Simulation summary

Calculations on the (1 0 1) surface of CoNiSi4 in P4/mmm (slab: large) with BEEF-vdW, on RPBE's structures yield an energy of adsorption E_ad of hydrogen at the BEEF-vdW level of -0.08 eV, an energy of adsorption E_ad of nitrogen at the BEEF-vdW level of 1.26 eV and an E_ads(H) − E_ads(N) (BEEF-vdW) of -1.34 eV.

With r²SCAN+U, we obtain for GaUBr5 in C2/c a site-resolved magnetic moment (U) of 1.96 μ_B.